{"formula": "Ta2Mn7FeCd2", "sg": "Pm", "xc": "PBEsol+DMFT", "Sommerfeld parameter γ [mJ/(mol K²)]": 101.09}
{"formula": "CsNiS2", "sg": "#166", "xc": "PBEsol+DMFT", "Sommerfeld parameter γ [mJ/(mol K²)]": 21.328}
{"formula": "PtNi3", "sg": "R-3m", "xc": "PBEsol+DMFT", "Sommerfeld parameter γ [mJ/(mol K²)]": 70.72}
{"formula": "Nb4TiC3", "sg": "#194", "case": "at 16 GPa", "xc": "PBEsol+DMFT", "Sommerfeld parameter γ [mJ/(mol K²)]": 17.096}
{"formula": "WIrCo2", "sg": "#63", "xc": "PBEsol+DMFT", "Sommerfeld parameter γ [mJ/(mol K²)]": 13.768}
{"formula": "V2Te", "sg": "#129", "xc": "PBEsol+DMFT", "Sommerfeld parameter γ [mJ/(mol K²)]": 9.516}
{"formula": "Mg2CoIrSn2", "sg": "#115", "xc": "PBEsol+DMFT", "Sommerfeld parameter γ [mJ/(mol K²)]": 9.150}
{"formula": "HfRh5Ni2", "sg": "#139", "xc": "PBEsol+DMFT", "Sommerfeld parameter γ [mJ/(mol K²)]": 38.920}
{"formula": "AgNiIn3", "sg": "#156", "xc": "PBEsol+DMFT", "Sommerfeld parameter γ [mJ/(mol K²)]": 3.620}
{"formula": "Co3GaAl2Zn", "sg": "C2/m", "xc": "PBEsol+DMFT", "Sommerfeld parameter γ [mJ/(mol K²)]": 18.641}
{"formula": "Ba2CoN2", "sg": "#12", "xc": "PBEsol+DMFT", "Sommerfeld parameter γ [mJ/(mol K²)]": 42.960}
{"formula": "HfTi2PdNi3As4", "sg": "#6", "xc": "PBEsol+DMFT", "Sommerfeld parameter γ [mJ/(mol K²)]": 6.04}
{"formula": "alpha-molybdenum monoboride (MoB)", "observed": "MoB (phase not stated): Sommerfeld coefficient = 2.32 mJ/(mol K²)", "xc": "PBEsol+DMFT", "Sommerfeld parameter γ [mJ/(mol K²)]": 1.634}
{"formula": "Fe3Al4", "sg": "C2/m", "xc": "PBEsol+DMFT", "Sommerfeld parameter γ [mJ/(mol K²)]": 66.514}
{"formula": "LuNi6Se8", "sg": "Fm-3m", "xc": "PBEsol+DMFT", "Sommerfeld parameter γ [mJ/(mol K²)]": 36.16}
{"formula": "V2O", "sg": "P-3m1", "case": "on the lattice of Ti2O", "xc": "PBEsol+DMFT", "Sommerfeld parameter γ [mJ/(mol K²)]": 26.166}
{"formula": "BaRu2C2", "sg": "#139", "xc": "PBEsol+DMFT", "Sommerfeld parameter γ [mJ/(mol K²)]": 5.150}
{"formula": "HfNi2Si2", "sg": "#139", "xc": "PBEsol+DMFT", "Sommerfeld parameter γ [mJ/(mol K²)]": 5.680}
{"formula": "MgRuIrGe", "sg": "#216", "xc": "PBEsol+DMFT", "Sommerfeld parameter γ [mJ/(mol K²)]": 2.928}
{"formula": "TiV2SnS8", "sg": "#10", "xc": "PBEsol+DMFT", "Sommerfeld parameter γ [mJ/(mol K²)]": 50.47}
{"formula": "PdPt3Se8", "sg": "#148", "xc": "PBEsol+DMFT", "Sommerfeld parameter γ [mJ/(mol K²)]": 14.80}
{"formula": "Ba3La6CoCu2", "sg": "P-31m", "xc": "PBEsol+DMFT", "Sommerfeld parameter γ [mJ/(mol K²)]": 33.01}
{"formula": "WNbGe2", "sg": "#187", "xc": "PBEsol+DMFT", "Sommerfeld parameter γ [mJ/(mol K²)]": 6.556}
{"formula": "Sc2NiAs", "sg": "#38", "xc": "PBEsol+DMFT", "Sommerfeld parameter γ [mJ/(mol K²)]": 5.332}